- orthorhombic BaLaAgS3 (No. 63): r²SCAN+rVV10 net moment 0.00 μB/formula unit
- orthorhombic LuTe2S (No. 63): r²SCAN+rVV10 net moment 0.00 μB/formula unit
- MnIrP8 (P-1): r²SCAN net moment 0.00 μB/formula unit
- monoclinic TlBa2ReO6 (No. 12): r²SCAN net moment 0.00 μB/formula unit